DFT results

trigonal Sr3Fe2SnO9 in P-3, neutral Fe vacancy, 45-site supercell | HISS | net spin magnetization integrated over the cell 16 μB | largest local magnetic moment (spin contribution) 3.530 μB
trigonal WMo2VTe8 in P3m1, neutral Te vacancy (site 2 of 8), 36-site supercell | BEEF-vdW | net spin magnetization integrated over the cell 4.97 μB | largest local magnetic moment (spin contribution) 0.985 μB
rhombohedral Sn3GeSi6 in R3m, In-for-Sn substitution (site 2 of 3), 1-in-12 replacement | PBEsol (remark: doubtful) | net spin magnetization integrated over the cell 0.317 μB | largest local magnetic moment (spin contribution) 0.020 μB
zinc-blende aluminum antimonide, Ru-for-Al substitution, 1-in-16 replacement | r²SCAN+D3(BJ)-ATM | net spin magnetization integrated over the cell 1 μB | largest local magnetic moment (spin contribution) 0.666 μB
tetragonal Mg6LaCu2 in P4/mmm, Mn-for-Cu substitution, x_Mn = 25% | PBEsol | net spin magnetization integrated over the cell 3.265 μB | largest local magnetic moment (spin contribution) 3.406 μB
monoclinic Mg3Pb4S3Se4 in Cm, As-for-Se substitution (site 4 of 4), 1-in-12 replacement | LDA (remark: doubtful: the moment doesn't fit the electron count, so bands are partly filled on this k-mesh) | net spin magnetization integrated over the cell 0.534 μB | largest local magnetic moment (spin contribution) 0.166 μB
monoclinic Mg3Cd3S5Se in Pm, neutral Cd vacancy (next to 3 S and 1 Se), 24-site supercell | LDA | net spin magnetization integrated over the cell 0.000 μB | largest local magnetic moment (spin contribution) 0.000 μB
tetragonal BaZrO3 (barium zirconate) in I4/mcm, Na-for-Zr substitution, 1-in-8 replacement | optB88-vdW (remark: doubtful: the moment doesn't fit the electron count, so bands are partly filled on this k-mesh) | net spin magnetization integrated over the cell 2.796 μB | largest local magnetic moment (spin contribution) 0.323 μB
orthorhombic Sc2IrCrO8 in Cmmm, neutral O vacancy (next to 1 Ir and 2 Sc), 24-site supercell | HSE06 (remark: doubtful) | net spin magnetization integrated over the cell 4 μB | largest local magnetic moment (spin contribution) 2.057 μB
ilmenite lithium niobate, Ni-for-Li substitution, 1-in-8 replacement | PBEsol | net spin magnetization integrated over the cell 1 μB | largest local magnetic moment (spin contribution) 1.061 μB
wurtzite-kesterite copper zinc silicon sulfide, Sb-for-Si substitution, 1-in-4 replacement | r2SCAN | net spin magnetization integrated over the cell 1 μB | largest local magnetic moment (spin contribution) 0.139 μB
delafossite silver aluminate in R-3m, Ru-for-Al substitution, 1-in-7 replacement | LDA | net spin magnetization integrated over the cell 1 μB | largest local magnetic moment (spin contribution) 0.771 μB
tetragonal AgGaSe2 (AGSe) in P-4m2, neutral antisite Ag on the Se sublattice, 32-site supercell | LAK | net spin magnetization integrated over the cell 1 μB | largest local magnetic moment (spin contribution) 0.135 μB
monoclinic CrAuSe4 in P2/m, neutral Se vacancy (next to 2 Cr and 1 Se), 24-site supercell | BEEF-vdW | net spin magnetization integrated over the cell 0.001 μB | largest local magnetic moment (spin contribution) 2.983 μB
tetragonal FeGe2 (iron digermanide) in I4/mcm, In-for-Ge substitution, 1-in-16 replacement | LDA (remark: doubtful) | net spin magnetization integrated over the cell 9.188 μB
MnTe in I-4m2, Se substituting for Te, 1 in 16 | PBEsol | net spin magnetization integrated over the cell 0.000 μB | largest local magnetic moment (spin contribution) 4.111 μB
triclinic Ag3Cu3P2S8 in P1, Co-for-Cu substitution (site 2 of 3), 1-in-6 replacement | r2SCAN | net spin magnetization integrated over the cell 2 μB | largest local magnetic moment (spin contribution) 1.809 μB
3R-cuprous aluminate, Ta-for-Cu substitution, x_Ta = 11.1% | PBEsol | net spin magnetization integrated over the cell 2 μB | largest local magnetic moment (spin contribution) 0.509 μB
cubic CmO2 in Fm-3m, In-for-Cm substitution, 1-in-8 replacement | PBEsol | net spin magnetization integrated over the cell 41 μB | largest local magnetic moment (spin contribution) 5.718 μB
orthorhombic MoBr3 (molybdenum tribromide) in Pmmn, S-for-Br substitution (site 1 of 4), 1-in-24 replacement | r²SCAN+rVV10 | net spin magnetization integrated over the cell 1 μB | largest local magnetic moment (spin contribution) 2.025 μB
rhombohedral RuGaF6 in R-3, neutral antisite Ga on the Ru sublattice, 32-site supercell | r2SCAN | net spin magnetization integrated over the cell 3 μB | largest local magnetic moment (spin contribution) 0.731 μB
triclinic Al7P3As4 in P1, neutral Al vacancy (site 6 of 7), 28-site supercell | TASK (remark: doubtful: the moment doesn't fit the electron count, so bands are partly filled on this k-mesh) | net spin magnetization integrated over the cell 2.328 μB | largest local magnetic moment (spin contribution) 0.342 μB
CaIrO3-type magnesium metagermanate, Mo-for-Ge substitution, 1-in-6 replacement | LDA | net spin magnetization integrated over the cell 1.961 μB
monoclinic In3Al2NP4 in Cm, neutral H interstitial, 30-site supercell | r2SCAN | net spin magnetization integrated over the cell 1 μB | largest local magnetic moment (spin contribution) 0.092 μB
anhydrite III (calcium sulfate) in P6422, Ta-for-S substitution, 1-in-6 replacement | PBEsol | net spin magnetization integrated over the cell 1 μB | largest local magnetic moment (spin contribution) 0.130 μB
rhombohedral Li2MgMnF6 in R3, Pb-for-Li substitution (site 1 of 2), 1-in-8 replacement | r2SCAN | net spin magnetization integrated over the cell 19 μB | largest local magnetic moment (spin contribution) 4.404 μB
tetragonal MoCuAl4 in P4/mmm, vanadium-for-Mo substitution, 1-in-4 replacement | r2SCAN (remark: doubtful) | net spin magnetization integrated over the cell 0.559 μB
orthorhombic Ba2HgS3 in Pnma, P-for-S substitution (site 3 of 3), x_P = 8.33% | TASK | net spin magnetization integrated over the cell 1 μB | largest local magnetic moment (spin contribution) 0.310 μB